LDA gives CaSnCl4 (space group C2/m) a unit-cell volume (Z = 2) of 315.3 Å³.
PET-OMat-S (machine-learned potential) gives CrRh₂Pb (space group #139) a conventional cell volume (Z = 2) of 129.3 Å³.